Simulation summary

Task: estimate the r²SCAN+rVV10 result for NbTe2 (20-1) (C2/m) on MoO3 (100) (Pnma).
Answer: minimum distance across the interface d_min 3.08 Å and potential step due to the interface dipole -1.54 eV

Q: What does r²SCAN+rVV10 give for NiAs (10-10) (P6_3/mmc) on GaSe (0001) (P6_3/mmc)?
A: The minimum distance across the interface d_min is 3.20 Å and the potential step due to the interface dipole is 0.28 eV.

Task: estimate the r²SCAN+rVV10 result for P-43m Cu3NbSe4(100) on Pm-3m SrTiO3(100).
Answer: minimum distance across the interface d_min 1.85 Å

Q: What does r²SCAN+rVV10 give for Pnma Cr3C2(001) on P4/nmm Bi2OS2(001)?
A: The minimum distance across the interface d_min is 2.26 Å and the potential step due to the interface dipole is 0.626 eV.